Simulation summary

With r2SCAN on a learned potential's paths, we obtain for Y vacancy hopping in scheelite-type VYO4 (ion charge: 3, path: the easiest) a diffusion barrier of 2.89 eV. With r2SCAN+rVV10, we obtain for P63/mmc Ta3AlC2(0001) on P-3m1 PtSe2(0001) a work of separation of 2.17 J/m², a shortest interatomic distance across the interface of 2.52 Å and a work function difference (Ta3AlC2 minus PtSe2) of -0.0682 eV. Calculations on Ni9Fe2Sb in No. 123 with r2SCAN meta-GGA yield a Fermi-level density of states g(E_F) in the presence of SOC of 0.55 per eV per atom. Calculations on Ba3Na3Sb2As in No. 189 with HSE06 hybrid DFT yield a theoretical lowest direct bandgap of 1.25 eV, a theoretical E_g^SOC of 1.18 eV and a theoretical direct band gap with SOC of 1.18 eV. Calculations on ordered Sr0.75Ca0.25RhSn in No. 107 with DFT (PBEsol) yield a volume per atom of 24.5 Å³ per atom. With DFT (PBEsol), we obtain for AgOsY2C in No. 123 a compression modulus of 129 GPa. Calculations on AgKCsSb in No. 11 (-2.4% biaxial strain in the (001) plane) with BEEF-vdW yield a volume per atom of 39.9 Å³ per atom. With r2SCAN meta-GGA, we obtain for CaS2O7 in No. 2 an effective mass of holes at 17° to the a-axis of 16 m_e and a hole mass 3° off [11−1] of 23 m_e.